r2SCAN gives TiSiS (space group P4/nmm) (remark: metallic, and in good metals electrons carry most of the heat) a bulk over shear modulus of 1.39, a longitudinal sound speed of 8.18 km/s, a transverse sound speed of 4.96 km/s, a mean sound speed of 5.48 km/s, a Debye temperature of 663 K and a minimum lattice thermal conductivity of 1.7 W/(m K).
r2SCAN+U predicts that Cr3CuO8 (space group C2/m) has a bulk over shear modulus of 2.09, a longitudinal sound speed of 5.25 km/s, a transverse sound speed of 2.84 km/s, a mean sound speed of 3.17 km/s, a Debye temperature of 415 K and a minimum lattice thermal conductivity of 1.2 W/(m K).
r2SCAN gives Zr2PtGa2 (space group P4/mbm) (remark: metallic, and in good metals electrons carry most of the heat) a bulk over shear modulus of 1.99, a longitudinal sound speed of 5.12 km/s, a transverse sound speed of 2.81 km/s, a mean sound speed of 3.13 km/s, a Debye temperature of 357 K and a minimum lattice thermal conductivity of 0.87 W/(m K).
r2SCAN gives Cr5B3 (space group I4/mcm) (remark: metallic, and in good metals electrons carry most of the heat) a bulk over shear modulus of 1.44, a longitudinal sound speed of 9.44 km/s, a transverse sound speed of 5.66 km/s, a mean sound speed of 6.26 km/s, a Debye temperature of 896 K and a minimum lattice thermal conductivity of 2.7 W/(m K).
r2SCAN gives GaF2 (space group C2/c) a bulk over shear modulus of 1.48, a longitudinal sound speed of 4.11 km/s, a transverse sound speed of 2.45 km/s, a mean sound speed of 2.72 km/s, a Debye temperature of 341 K and a minimum lattice thermal conductivity of 0.89 W/(m K).
r2SCAN predicts that Mn2CoZn (space group P4mm) (remark: metallic, and in good metals electrons carry most of the heat) has a bulk over shear modulus of 1.59, a longitudinal sound speed of 5.19 km/s, a transverse sound speed of 3.04 km/s, a mean sound speed of 3.37 km/s, a Debye temperature of 426 K and a minimum lattice thermal conductivity of 1.1 W/(m K).
r2SCAN predicts that Eu2Ti2O7 (space group Fd-3m) has a bulk over shear modulus of 1.86, a longitudinal sound speed of 7.16 km/s, a transverse sound speed of 4.00 km/s, a mean sound speed of 4.46 km/s, a Debye temperature of 579 K and a minimum lattice thermal conductivity of 1.6 W/(m K).
r2SCAN predicts that IrMg23La6 (space group Fm-3m) (remark: metallic, and in good metals electrons carry most of the heat) has a bulk over shear modulus of 1.87, a longitudinal sound speed of 4.48 km/s, a transverse sound speed of 2.50 km/s, a mean sound speed of 2.78 km/s, a Debye temperature of 279 K and a minimum lattice thermal conductivity of 0.60 W/(m K).
r2SCAN+rVV10 gives Y4BiPSe2 (space group P2/m) (remark: metallic, and in good metals electrons carry most of the heat) a bulk over shear modulus of 1.60, a longitudinal sound speed of 4.81 km/s, a transverse sound speed of 2.81 km/s, a mean sound speed of 3.11 km/s, a Debye temperature of 316 K and a minimum lattice thermal conductivity of 0.67 W/(m K).
r2SCAN predicts that LaZr9O20 (space group P1) has a bulk over shear modulus of 2.73, a longitudinal sound speed of 7.08 km/s, a transverse sound speed of 3.51 km/s, a mean sound speed of 3.94 km/s, a Debye temperature of 514 K and a minimum lattice thermal conductivity of 1.5 W/(m K).
r2SCAN predicts that AlAg2Sc (space group P6_3/mmc) (remark: metallic, and in good metals electrons carry most of the heat) has a bulk over shear modulus of 2.15, a longitudinal sound speed of 5.01 km/s, a transverse sound speed of 2.69 km/s, a mean sound speed of 3.00 km/s, a Debye temperature of 337 K and a minimum lattice thermal conductivity of 0.82 W/(m K).
r2SCAN predicts that Ca2TiSn2O8 (space group C2/m) has a bulk over shear modulus of 2.32, a longitudinal sound speed of 6.44 km/s, a transverse sound speed of 3.37 km/s, a mean sound speed of 3.77 km/s, a Debye temperature of 473 K and a minimum lattice thermal conductivity of 1.3 W/(m K).
r2SCAN predicts that La8FeNi2 (space group C2/m) (remark: metallic, and in good metals electrons carry most of the heat) has a bulk over shear modulus of 2.35, a longitudinal sound speed of 2.55 km/s, a transverse sound speed of 1.33 km/s, a mean sound speed of 1.49 km/s, a Debye temperature of 140 K and a minimum lattice thermal conductivity of 0.29 W/(m K).
r2SCAN+rVV10 gives ordered Mg0.25Hg0.75Te (space group I-42m) a bulk over shear modulus of 3.19, a longitudinal sound speed of 2.94 km/s, a transverse sound speed of 1.38 km/s, a mean sound speed of 1.55 km/s, a Debye temperature of 142 K and a minimum lattice thermal conductivity of 0.30 W/(m K).
r2SCAN predicts that PdGeRuO6 (space group P42nm) has a bulk over shear modulus of 2.28, a longitudinal sound speed of 7.55 km/s, a transverse sound speed of 3.97 km/s, a mean sound speed of 4.44 km/s, a Debye temperature of 609 K and a minimum lattice thermal conductivity of 1.8 W/(m K).
r2SCAN predicts that CuYSi (space group I4_1md) (remark: metallic, and in good metals electrons carry most of the heat) has a bulk over shear modulus of 1.82, a longitudinal sound speed of 5.82 km/s, a transverse sound speed of 3.28 km/s, a mean sound speed of 3.64 km/s, a Debye temperature of 408 K and a minimum lattice thermal conductivity of 0.98 W/(m K).
r2SCAN predicts that TaNb5Ru2 (space group I4/mmm) (remark: metallic, and in good metals electrons carry most of the heat) has a bulk over shear modulus of 2.59, a longitudinal sound speed of 5.62 km/s, a transverse sound speed of 2.84 km/s, a mean sound speed of 3.18 km/s, a Debye temperature of 370 K and a minimum lattice thermal conductivity of 0.96 W/(m K).
r2SCAN predicts that Ti10MnSb5 (space group I422) (remark: metallic, and in good metals electrons carry most of the heat) has a bulk over shear modulus of 1.82, a longitudinal sound speed of 5.62 km/s, a transverse sound speed of 3.16 km/s, a mean sound speed of 3.52 km/s, a Debye temperature of 399 K and a minimum lattice thermal conductivity of 0.96 W/(m K).
r2SCAN gives RhAg6F12 (space group R-3) a bulk over shear modulus of 5.14, a longitudinal sound speed of 3.72 km/s, a transverse sound speed of 1.46 km/s, a mean sound speed of 1.66 km/s, a Debye temperature of 202 K and a minimum lattice thermal conductivity of 0.62 W/(m K).
r2SCAN gives La2AgSi (space group Amm2) (remark: metallic, and in good metals electrons carry most of the heat) a bulk over shear modulus of 2.32, a longitudinal sound speed of 3.82 km/s, a transverse sound speed of 2.00 km/s, a mean sound speed of 2.24 km/s, a Debye temperature of 220 K and a minimum lattice thermal conductivity of 0.47 W/(m K).
r2SCAN+rVV10 predicts that Sb8Se9S3 (space group P-1) has a bulk over shear modulus of 1.89, a longitudinal sound speed of 2.87 km/s, a transverse sound speed of 1.60 km/s, a mean sound speed of 1.78 km/s, a Debye temperature of 176 K and a minimum lattice thermal conductivity of 0.37 W/(m K).
r2SCAN+U predicts that Li6VCl8 (space group Fm-3m) has a bulk over shear modulus of 1.51, a longitudinal sound speed of 5.00 km/s, a transverse sound speed of 2.97 km/s, a mean sound speed of 3.29 km/s, a Debye temperature of 373 K and a minimum lattice thermal conductivity of 0.89 W/(m K).
r2SCAN predicts that FeGe2 (space group C2/m) (remark: metallic, and in good metals electrons carry most of the heat) has a bulk over shear modulus of 1.43, a longitudinal sound speed of 5.17 km/s, a transverse sound speed of 3.11 km/s, a mean sound speed of 3.44 km/s, a Debye temperature of 418 K and a minimum lattice thermal conductivity of 1.1 W/(m K).
r2SCAN+rVV10 gives In2La6ON (space group Fm-3m) (remark: metallic, and in good metals electrons carry most of the heat) a bulk over shear modulus of 1.63, a longitudinal sound speed of 4.36 km/s, a transverse sound speed of 2.53 km/s, a mean sound speed of 2.81 km/s, a Debye temperature of 281 K and a minimum lattice thermal conductivity of 0.59 W/(m K).
r2SCAN+U gives Na3CrCl6 (space group P-31c) a bulk over shear modulus of 2.30, a longitudinal sound speed of 3.92 km/s, a transverse sound speed of 2.06 km/s, a mean sound speed of 2.30 km/s, a Debye temperature of 237 K and a minimum lattice thermal conductivity of 0.54 W/(m K).
r2SCAN+rVV10 predicts that SrHI (space group P4/nmm) has a bulk over shear modulus of 1.45, a longitudinal sound speed of 3.05 km/s, a transverse sound speed of 1.83 km/s, a mean sound speed of 2.02 km/s, a Debye temperature of 204 K and a minimum lattice thermal conductivity of 0.43 W/(m K).
r2SCAN gives Rh5NiTi2 (space group Pbam) (remark: metallic, and in good metals electrons carry most of the heat) a bulk over shear modulus of 1.90, a longitudinal sound speed of 6.39 km/s, a transverse sound speed of 3.55 km/s, a mean sound speed of 3.96 km/s, a Debye temperature of 494 K and a minimum lattice thermal conductivity of 1.3 W/(m K).
r2SCAN+rVV10 predicts that C6H8AuCl5N4 (space group C2/c) has a bulk over shear modulus of 3.44, a longitudinal sound speed of 3.31 km/s, a transverse sound speed of 1.51 km/s, a mean sound speed of 1.71 km/s, a Debye temperature of 213 K and a minimum lattice thermal conductivity of 0.62 W/(m K).
r2SCAN+U gives bloedite-type Na2Fe(SO4)2·4H2O a bulk over shear modulus of 1.78, a longitudinal sound speed of 5.15 km/s, a transverse sound speed of 2.92 km/s, a mean sound speed of 3.25 km/s, a Debye temperature of 450 K and a minimum lattice thermal conductivity of 1.3 W/(m K).
r2SCAN+rVV10 gives HgCdGeSe4 (space group I-4) a bulk over shear modulus of 2.12, a longitudinal sound speed of 3.15 km/s, a transverse sound speed of 1.69 km/s, a mean sound speed of 1.89 km/s, a Debye temperature of 189 K and a minimum lattice thermal conductivity of 0.41 W/(m K).
r2SCAN gives InZn4Ba5 (space group P4/mmm) (remark: metallic, and in good metals electrons carry most of the heat) a bulk over shear modulus of 1.48, a longitudinal sound speed of 2.96 km/s, a transverse sound speed of 1.77 km/s, a mean sound speed of 1.96 km/s, a Debye temperature of 178 K and a minimum lattice thermal conductivity of 0.34 W/(m K).
r2SCAN gives Pt2Pd2Ru (space group R-3m) (remark: metallic, and in good metals electrons carry most of the heat) a bulk over shear modulus of 3.17, a longitudinal sound speed of 4.65 km/s, a transverse sound speed of 2.19 km/s, a mean sound speed of 2.47 km/s, a Debye temperature of 299 K and a minimum lattice thermal conductivity of 0.83 W/(m K).